Simulation summary

At the DFT-r2SCAN level, CsAsOF$_4$ [P2$_1$/c, No. 14] (at 300 K) shows a lattice thermal conductivity along the a axis of 0.47 W/mK, a lattice contribution to the b-axis thermal conductivity of 0.56 W/mK and a κ$_{lat}$ (c axis) of 0.53 W/mK.
According to DFT-r2SCAN, the strontium platinum neptunium oxide Sr$_2$PtNpO$_6$ [C2/m, No. 12] has an energy above the hull (EAH) of 47 meV per atom, an atomization energy per atom of 5.76 eV per atom, a density of 7.78 g/cm³ and a formation energy with SOC of -2.725 eV per atom.
According to DFT-HSE06, the yttrium magnesium telluride Y$_2$MgTe$_4$ [R$\bar{3}$m, No. 166] has a theoretical minimum direct band gap of 2.56 eV and a theoretical E$_{gap}$ with SO coupling of 1.57 eV.
At the DFT-HSE06 level, titanium incorporated on the tin site in a-SnO (atomic ratio Sn:O = 33.3:66.7) (remark: this method failed its lab check; a learned potential made the glass; only 2 of 6 sites gave a value) shows a SD of the (0/-1) level above E$_V$ over sites of 0.04 eV.